Calculated properties

chalcopyrite AgInS2 (space group I-42d), temperature: 600, bands: hse06, doping: 19 by Boltzmann transport at a constant relaxation time (r2SCAN's bands fitted to HSE06's, with spin-orbit coupling) => S (p = 10¹⁹ cm⁻³, T = 600 K, constant τ) 447 uV/K, hole conductivity effective mass at 600 K and a carrier concentration of 10¹⁹ cm⁻³ 1.00 m_e, Fermi surface complexity factor at a hole concentration of 10¹⁹ cm⁻³ and 600 K 2.1, power factor S²σ at optimal hole doping at 600 K for a relaxation time of 10 fs 35.3 μW/(cm K²), (S²σ)_max for hole doping along the highest-PF axis (CRTA, τ = 10 fs, T = 600 K) 35.5 μW/(cm K²), p-type PF_best/PF_worst at 600 K and the optimal doping for the best axis 1.0